Crystal	Space group	Theory	Result
Cu2HfIn intermetallic	P6_3/mmc	r2SCAN	indium 5p occupation number per atom 2.7; band center ε_5p − EF of occupied In states -3.19 eV
Ti4C2SeS	P-6m2	r2SCAN	titanium 3d occupation number per atom 2.8; band center ε_3d − EF of occupied Ti states -3.09 eV; carbon 2p occupation number per atom 3.4; band center ε_2p − EF of occupied C states -3.63 eV; selenium 4p occupation number per atom 4.6; band center ε_4p − EF of occupied Se states -4.77 eV
CoAsTe	Pmn2_1	r2SCAN	tellurium 5s occupation number per atom 1.8; band center ε_5s − EF of occupied Te states -12.34 eV; tellurium 5p occupation number per atom 4.1; band center ε_5p − EF of occupied Te states -4.28 eV
Ni7(PO4)6	P-1	r2SCAN+U	nickel 3d occupation number per atom 8.1; band center ε_3d − EF of occupied Ni states -2.91 eV; phosphorus 3p occupation number per atom 1.0; band center ε_3p − EF of occupied P states -5.44 eV; oxygen 2p occupation number per atom 5.0; band center ε_2p − EF of occupied O states -3.36 eV
cesium rhenium chloride (Cs3ReCl8)	P6_3mc	r2SCAN+rVV10	cesium 5p occupation number per atom 6.0; cesium 5p band centre (filled states only, valence band top at zero) -6.53 eV; rhenium 5d occupation number per atom 4.8; rhenium 5d band centre (filled states only, valence band top at zero) -3.52 eV; chlorine 3p occupation number per atom 5.5; chlorine 3p band centre (filled states only, valence band top at zero) -2.10 eV
Ag2Zn3Ga	P-1	r2SCAN	silver 4d occupation number per atom 9.8; band center ε_4d − EF of occupied Ag states -5.60 eV; zinc 3d occupation number per atom 10; band center ε_3d − EF of occupied Zn states -7.94 eV; gallium 4s occupation number per atom 1.6; band center ε_4s − EF of occupied Ga states -6.77 eV
Au3SnBi3	R-3	r2SCAN+rVV10	gold 5d occupation number per atom 9.6; band center ε_5d − EF of occupied Au states -5.00 eV; tin 5s occupation number per atom 1.8; band center ε_5s − EF of occupied Sn states -7.07 eV; tin 5p occupation number per atom 2.6; band center ε_5p − EF of occupied Sn states -3.59 eV
monazite-type LaAsO4	P2_1/c	r2SCAN	lanthanum 5d occupation number per atom 1.0; lanthanum 5d band centre (filled states only, valence band top at zero) -2.55 eV; lanthanum 4f occupation number per atom 0.2; lanthanum 4f band centre (filled states only, valence band top at zero) -1.57 eV; arsenic 4s occupation number per atom 0.5; arsenic 4s band centre (filled states only, valence band top at zero) -7.59 eV
lead cerium bromide (PbCe2Br8)	C2/m	r2SCAN+rVV10	bromine 4p occupation number per atom 5.3; bromine 4p band centre (filled states only, valence band top at zero) -2.89 eV
Zr2VMn3 intermetallic	R-3m	r2SCAN	zirconium 4d occupation number per atom 3.2; band center ε_4d − EF of occupied Zr states -1.77 eV; vanadium 3d occupation number per atom 3.9; band center ε_3d − EF of occupied V states -1.75 eV; manganese 3d occupation number per atom 5.7; band center ε_3d − EF of occupied Mn states -2.32 eV
SrMg3Ga intermetallic	P2_1/m	r2SCAN	gallium 4s occupation number per atom 1.7; band center ε_4s − EF of occupied Ga states -6.21 eV; gallium 4p occupation number per atom 3.9; band center ε_4p − EF of occupied Ga states -1.94 eV
C16H16N2O4Zn	P2/c	r2SCAN+rVV10	nitrogen 2p occupation number per atom 3.7; nitrogen 2p band centre (filled states only, valence band top at zero) -4.62 eV; hydrogen 1s occupation number per atom 0.7; hydrogen 1s band centre (filled states only, valence band top at zero) -5.26 eV; zinc 3d occupation number per atom 9.9; zinc 3d band centre (filled states only, valence band top at zero) -4.32 eV
C6H4I2N2O2	P21/c	r2SCAN+rVV10	nitrogen 2p occupation number per atom 2.9; nitrogen 2p band centre (filled states only, valence band top at zero) -6.92 eV; iodine 5p occupation number per atom 4.9; iodine 5p band centre (filled states only, valence band top at zero) -2.08 eV
Y4RuIr intermetallic	P2_1/c	r2SCAN	yttrium 4d occupation number per atom 1.9; band center ε_4d − EF of occupied Y states -1.99 eV; ruthenium 4d occupation number per atom 7.7; band center ε_4d − EF of occupied Ru states -1.84 eV; iridium 5d occupation number per atom 8.2; band center ε_5d − EF of occupied Ir states -2.75 eV
LiTl3Mn2Br9	P-3m1	r2SCAN+U+rVV10	thallium 6s occupation number per atom 2.0; band center ε_6s − EF of occupied Tl states -3.84 eV; thallium 6p occupation number per atom 0.7; manganese 3d occupation number per atom 5.2; band center ε_3d − EF of occupied Mn states -3.92 eV; bromine 4p occupation number per atom 5.5
Fe2Al intermetallic	I4_1/amd	r2SCAN	iron 3d occupation number per atom 6.8; band center ε_3d − EF of occupied Fe states -2.86 eV; aluminum 3p occupation number per atom 2.6; band center ε_3p − EF of occupied Al states -4.10 eV
manganese tin telluride (MnSnTe2)	R-3m	r2SCAN+rVV10	manganese 3d occupation number per atom 5.4; band center ε_3d − EF of occupied Mn states -4.29 eV; tin 5s occupation number per atom 1.9; band center ε_5s − EF of occupied Sn states -6.80 eV; tin 5p occupation number per atom 1.9; tellurium 5s occupation number per atom 1.8
cesium lithium cadmium bromide (CsLiCdBr4)	P2_1/m	r2SCAN+rVV10	cesium 5p occupation number per atom 6.0; cesium 5p band centre (filled states only, valence band top at zero) -6.80 eV; cadmium 4d occupation number per atom 10; cadmium 4d band centre (filled states only, valence band top at zero) -7.25 eV; bromine 4p occupation number per atom 5.7; bromine 4p band centre (filled states only, valence band top at zero) -1.32 eV
Tl3Sc2PaS6	C2/m	r2SCAN+rVV10	thallium 6s occupation number per atom 1.8; band center ε_6s − EF of occupied Tl states -6.11 eV; thallium 6p occupation number per atom 1.0; scandium 3d occupation number per atom 1.6; protactinium 6d occupation number per atom 2.5; protactinium 5f occupation number per atom 1.8
lanthanum nickel platinum antimonide (La2Ni3PtSb4)	P-4m2	r2SCAN	platinum 5d occupation number per atom 9.1; band center ε_5d − EF of occupied Pt states -3.70 eV; antimony 5s occupation number per atom 1.6; band center ε_5s − EF of occupied Sb states -10.10 eV; antimony 5p occupation number per atom 3.5; band center ε_5p − EF of occupied Sb states -3.85 eV
Ag2Au3Sn intermetallic	Cmmm	r2SCAN	silver 4d occupation number per atom 9.9; band center ε_4d − EF of occupied Ag states -4.76 eV; gold 5d occupation number per atom 9.7; band center ε_5d − EF of occupied Au states -4.58 eV; tin 5s occupation number per atom 1.7; band center ε_5s − EF of occupied Sn states -7.40 eV
C20H10La2O18	P-1	r2SCAN+rVV10	carbon 2p occupation number per atom 2.4; carbon 2p band centre (filled states only, valence band top at zero) -5.11 eV; oxygen 2p occupation number per atom 4.7; oxygen 2p band centre (filled states only, valence band top at zero) -3.33 eV
Fe6CoIr intermetallic	P4/mmm	r2SCAN	iron 3d occupation number per atom 6.7; band center ε_3d − EF of occupied Fe states -2.65 eV; cobalt 3d occupation number per atom 7.7; band center ε_3d − EF of occupied Co states -2.70 eV; iridium 5d occupation number per atom 8.1; band center ε_5d − EF of occupied Ir states -3.42 eV
Ba2ScO3Cl	P4/nmm	r2SCAN	chlorine 3p occupation number per atom 5.8; chlorine 3p band centre (filled states only, valence band top at zero) -2.72 eV
Tl2UF6	Immm	r2SCAN+U	thallium 6s occupation number per atom 1.9; thallium 6s band centre (filled states only, valence band top at zero) -3.61 eV; thallium 6p occupation number per atom 0.4; thallium 6p band centre (filled states only, valence band top at zero) -5.05 eV; uranium 6d occupation number per atom 1.1; uranium 6d band centre (filled states only, valence band top at zero) -5.75 eV
MnSeO3	P2_1/c	r2SCAN+U	manganese 3d occupation number per atom 5.1; manganese 3d band centre (filled states only, valence band top at zero) -2.48 eV; selenium 4p occupation number per atom 2.1; selenium 4p band centre (filled states only, valence band top at zero) -5.89 eV; oxygen 2p occupation number per atom 4.9; oxygen 2p band centre (filled states only, valence band top at zero) -3.90 eV
Zn2Si2SbAs3	C2	r2SCAN	zinc 3d occupation number per atom 10; zinc 3d band centre (filled states only, valence band top at zero) -7.11 eV; silicon 3p occupation number per atom 2.5; antimony 5s occupation number per atom 1.6; antimony 5s band centre (filled states only, valence band top at zero) -9.32 eV; antimony 5p occupation number per atom 3.8
gallium arsenide (GaAs)	P4_2/mnm	r2SCAN+rVV10	gallium 4s occupation number per atom 1.1; gallium 4s band centre (filled states only, valence band top at zero) -6.99 eV; gallium 4p occupation number per atom 1.8; arsenic 4s occupation number per atom 1.4; arsenic 4s band centre (filled states only, valence band top at zero) -11.00 eV; arsenic 4p occupation number per atom 3.6
SrCa2TeO6	P2_1/c	r2SCAN	tellurium 5s occupation number per atom 0.7; tellurium 5s band centre (filled states only, valence band top at zero) -8.61 eV; tellurium 5p occupation number per atom 1.2; tellurium 5p band centre (filled states only, valence band top at zero) -4.70 eV; oxygen 2p occupation number per atom 5.2; oxygen 2p band centre (filled states only, valence band top at zero) -1.81 eV
ZrFeRhAl intermetallic	F-43m	r2SCAN	aluminum 3p occupation number per atom 2.3; aluminum 3p band centre (filled states only, valence band top at zero) -3.17 eV
LaMgIn6 intermetallic	P4/mmm	r2SCAN	lanthanum 5d occupation number per atom 2.4; band center ε_5d − EF of occupied La states -2.03 eV; lanthanum 4f occupation number per atom 0.1; band center ε_4f − EF of occupied La states -1.22 eV; indium 5s occupation number per atom 1.2; band center ε_5s − EF of occupied In states -4.99 eV
potassium thallium plutonium chloride (KTl2PuCl6)	P2_1/c	r2SCAN+U	plutonium 5f occupation number per atom 5.2; plutonium 5f band centre (filled states only, valence band top at zero) -0.55 eV; chlorine 3p occupation number per atom 5.5; chlorine 3p band centre (filled states only, valence band top at zero) -2.67 eV